DFT results

We ran DFT-r2SCAN on Pd2Ni4ZnCd5 (space group I4/mmm) and found that its cell volume V (24 atoms) is 357.9 Å³ and its volume per atom is 14.91 Å³.
When rhombohedral Ga3InTe4 (space group R3m, no. 160) is calculated with r2SCAN+D3(BJ), the cell volume V (hexagonal axes) is 761.7 Å³, the number of formula units Z is 3 and the volume per atom is 31.74 Å³.